At the PBEsol level, Na2CuGaF6 (C2/m, no. 12) shows a cell volume (Z = 2) of 283.9 Å³.
At the r2SCAN+rVV10 level, MgCdZn2Te4 (P3m1) shows a cell volume of 247.9 Å³ and a number of formula units Z of 1.
At the r2SCAN level, FeCoB2 (Pmc21) shows a cell volume (8 atoms) of 62.32 Å³.
At the r2SCAN level, Ga5Al7O17 (Cm, no. 8) shows a cell volume of 645.0 Å³ and a number of formula units Z of 2.
At the r2SCAN+rVV10 level, HfSiTe (P4/nmm) shows a cell volume (6 atoms) of 132.9 Å³.
According to r2SCAN+U+rVV10, Ti2Ge2F15 (P3) has a cell volume (38 atoms) of 680.6 Å³.
At the rev-vdW-DF2 level, Ge2Bi2Te5 (R3m, no. 160) shows a cell volume (hexagonal axes, 27 atoms) of 859.6 Å³.
At the PET-MAD-S 1.6 (machine-learned potential) level, ZrWSn2S8 (C2/m, no. 12) shows a cell volume of 563.5 Å³ and a number of atoms in the cell of 24.